At the r2SCAN level, Ba3Bi2RuO9 (P-1, #2) shows a 4d orbital population per Ru atom (occupied states) of 5.6, a normalized first moment of the occupied Ru 4d projected density of states about the VBM of -4.25 eV, a 2p orbital population per O atom (occupied states) of 5.1 and a normalized first moment of the occupied O 2p projected density of states about the VBM of -2.88 eV.
At the r2SCAN level, TiNi5Zn2 (I4/mmm, #139) shows a 3d orbital population per Ti atom (occupied states) of 3.0, a centre of gravity of the occupied Ti 3d states with respect to the Fermi energy of -2.55 eV, a 3d orbital population per Ni atom (occupied states) of 8.9, a centre of gravity of the occupied Ni 3d states with respect to the Fermi energy of -1.86 eV, a 3d orbital population per Zn atom (occupied states) of 10 and a centre of gravity of the occupied Zn 3d states with respect to the Fermi energy of -7.42 eV.
At the r2SCAN level, Sr4AlSn3 (Pmm2) shows a 3p orbital population per Al atom (occupied states) of 2.8, a centre of gravity of the occupied Al 3p states with respect to the Fermi energy of -1.44 eV, a 5s orbital population per Sn atom (occupied states) of 1.6, a centre of gravity of the occupied Sn 5s states with respect to the Fermi energy of -7.31 eV, a 5p orbital population per Sn atom (occupied states) of 3.6 and a centre of gravity of the occupied Sn 5p states with respect to the Fermi energy of -1.99 eV.
At the r2SCAN+rVV10 level, AuBi2Sb2 (C2/m, #12) shows a 5d orbital population per Au atom (occupied states) of 9.6, a centre of gravity of the occupied Au 5d states with respect to the Fermi energy of -5.05 eV, a 6s orbital population per Bi atom (occupied states) of 1.9, a centre of gravity of the occupied Bi 6s states with respect to the Fermi energy of -10.89 eV, a 6p orbital population per Bi atom (occupied states) of 3.1 and a centre of gravity of the occupied Bi 6p states with respect to the Fermi energy of -2.85 eV.